PBEsol run on ordered GaP0.6Sb0.4 (No. 44) finished: unit cell volume (20 atoms) = 462.9 Å³
PBEsol run on Sn2Ge5Se7 (C2/m) finished: unit cell volume = 641.0 Å³, number of atoms in the cell = 28
PET-OMat-S (machine-learned potential) run on cubic Sn3Y finished: unit cell volume = 105.5 Å³, number of formula units Z = 1, volume per atom = 26.36 Å³
r2SCAN run on ordered Ba0.25Ca0.75O (No. 65) finished: unit cell volume (16 atoms) = 250.7 Å³, volume per atom = 15.67 Å³
r2SCAN+rVV10 run on Sn3GeTe4 (No. 166) finished: unit cell volume (hexagonal axes) = 1496 Å³, number of formula units Z = 6
GFN1-xTB (tight binding) run on B2PAs (No. 115) finished: unit cell volume = 50.13 Å³, number of atoms in the cell = 4
PET-OMat-S (machine-learned potential) run on SmCoGe (P4/nmm) finished: unit cell volume = 115.6 Å³, number of formula units Z = 2
PBEsol run on Zn2AgCa2 (No. 71) finished: unit cell volume = 222.9 Å³, number of formula units Z = 2
r2SCAN run on Zn2ZrSc (No. 123) finished: unit cell volume (Z = 1) = 73.56 Å³, volume per atom = 18.39 Å³
N12 run on PtCs2F4Cl2 (No. 139) finished: unit cell volume (Z = 2) = 433.2 Å³
EAM (force field) run on Mo7W (No. 10) finished: unit cell volume = 125.5 Å³, number of formula units Z = 1
PBEsol run on YCsS2 (No. 166) finished: unit cell volume (hexagonal axes) = 334.6 Å³, number of atoms in the cell = 12, volume per atom = 27.88 Å³
PET-MAD-S 1.6 (machine-learned potential) run on La5In3 (I4/mcm) finished: unit cell volume = 1034 Å³, number of formula units Z = 4
revTPSS run on WNa3O4Cl (No. 129) finished: unit cell volume (18 atoms) = 307.8 Å³
HSE06+D3 run on Zn4Se2I3Br (Pmm2) finished: unit cell volume = 284.4 Å³, number of atoms in the cell = 10
PBE run on NbTaO5 (No. 26) finished: unit cell volume = 248.9 Å³, number of atoms in the cell = 14